Within r2SCAN meta-GGA, a (100) slab of Lu2SrO4 in No. 62 (top layer half a plane of Sr, then O) is found to have an energy of occupied surface states above the valence band maximum of 0.17 eV, an energy separation of unfilled surface states below the conduction-band bottom of 1.56 eV and an isotropic part of the surface stress tensor (positive for tension) of 0.3 N/m.